Sc6InSi2 in Immm / r2SCAN / minimum Si–Si interatomic distance 2.39 Å / shortest Sc–Si bond length 2.66 Å / shortest Sc–In bond length 3.00 Å
La2Pd4Cu3 in Cmce / r2SCAN / shortest Pd–Cu bond length 2.55 Å / shortest La–Pd bond length 2.94 Å
YMg6Cu6 in Immm / r2SCAN / minimum Cu–Cu interatomic distance 2.58 Å / shortest Mg–Cu bond length 2.67 Å / shortest Y–Mg bond length 3.07 Å
C20H28CoNa2O26 in P-1 / r2SCAN+U+rVV10 / shortest H–O bond length 0.97 Å / shortest H–C bond length 1.08 Å / shortest C–O bond length 1.22 Å / minimum C–C interatomic distance 1.39 Å / shortest Co–O bond length 2.04 Å / shortest Na–O bond length 2.28 Å
RbV(HPO3)2 in Cmc21 / r2SCAN+U / shortest H–P bond length 1.39 Å / shortest P–O bond length 1.52 Å / shortest V–O bond length 2.00 Å / shortest Rb–O bond length 3.02 Å
Ca2RuZn2 in Immm / r2SCAN / shortest Ru–Zn bond length 2.50 Å / shortest Ca–Zn bond length 3.06 Å
PdIrTe3 in Cmc21 / r2SCAN / shortest Ir–Te bond length 2.65 Å / shortest Pd–Te bond length 2.69 Å
FeRh14Zn in Amm2 / r2SCAN / shortest Fe–Rh bond length 2.65 Å / minimum Rh–Rh interatomic distance 2.65 Å / shortest Rh–Zn bond length 2.66 Å